Computed values

formula  space group  theory  remark  magnetic moment per formula unit [μB]
MnTlRbBr₄  P2₁/m, #11  r²SCAN+U+rVV10  -  0.00
TiFe3In2  P4/mmm  r²SCAN-L  doubtful; another spin order may be lower  4.73
Ni₂NdSi₂  I4/mmm, #139  PBEsol  4f moments left out  0.00
FeNbBC  P4/nmm, #129  LDA+SOC  another spin order may be lower  1.36